Computed values

NaSrCa2Nb4O12 (Pmmn) | DFT (r2SCAN) | lowest principal plasma energy: 3.94 eV | plasma frequency anisotropy ωp,mid/ωp,max along the principal axes: 0.98 | flat-surface solar absorptance: 45 % | T_vis (daylight, 10 nm thick film): 98 % | plasmonic figure of merit −ε′/ε″ at 633 nm: 0.67 | 633 nm reflectivity: 38 %
In5GaO8 (F-43m) | r²SCAN+rVV10 | lowest principal plasma energy: 3.27 eV | plasma frequency anisotropy ωp,mid/ωp,max along the principal axes: 1 | flat-surface solar absorptance: 62 % | T_vis (daylight, 200 nm thick film): 8 % | plasmonic figure of merit −ε′/ε″ at 555 nm: 0.00 | 555 nm reflectivity: 7 %
K₂SnSb (Pbcm), wavelength: 633, thickness: 10 | DFT (r2SCAN) | lowest principal plasma energy: 0.46 eV | plasma frequency anisotropy ωp,mid/ωp,max along the principal axes: 0.13 | transparency bandwidth above the lowest plasmon energy: 0.00 eV | 633 nm reflectivity: 35 % | plasmonic figure of merit −ε′/ε″ at 633 nm: 0.00 | L*: 68
ZnIn₅Sn₂O₁₂ (I2₁2₁2₁) | DFT (r2SCAN) | lowest principal plasma energy: 2.46 eV | plasma frequency anisotropy ωp,mid/ωp,max along the principal axes: 0.87 | flat-surface solar absorptance: 68 % | T_vis (daylight, 10 nm thick film): 98 % | plasmonic figure of merit −ε′/ε″ at 633 nm: 0.00 | 633 nm reflectivity: 2 %
Li₂TaO₃ (Immm) | r²SCAN+rVV10 | lowest principal plasma energy: 0.89 eV | plasma frequency anisotropy ωp,mid/ωp,max along the principal axes: 0.60 | flat-surface solar absorptance: 54 % | T_vis (daylight, 10 nm thick film): 98 % | plasmonic figure of merit −ε′/ε″ at 633 nm: 0.17 | 633 nm reflectivity: 35 %